Computed values

| Crystal | Symmetry | Case | Method | Surface ionization energy [eV] |
|---|---|---|---|---|
| orthorhombic SrRh2O4 | Pmmn | (0 1 1) slab, terminated by half a plane of O, with Sr, 2 O and 4 Rh beneath, from the bulk band edges | r²SCAN | 4.11 |
| wurtzite BeSe | - | (11-20) slab | r²SCAN | 6.25 |
| monoclinic RuSb2Te | P21/c | (0 1 0) slab | r²SCAN | 4.75 |
| Ba2LuSbO6 | Fm-3m | (100) surface, ending in O over 2 Ba, from the bulk band edges | HSE | 4.96 |
| monoclinic Be2ClF7 | Cc | (0 1 0) slab | r2SCAN+rVV10 | 9.37 |
| MgVF6 | P-1 | (101) surface, ending in F over 2 F, from the bulk band edges | r2SCAN+U | 7.79 |
| monoclinic Ge3Se2Te | P21/m | (0 1 0) slab, 4.0 Å thin film | HSE | 5.46 |
| β-AgAlO2 | - | (0 1 0) slab, O-terminated, with AgAl beneath, from the bulk band edges | HSE | 7.21 |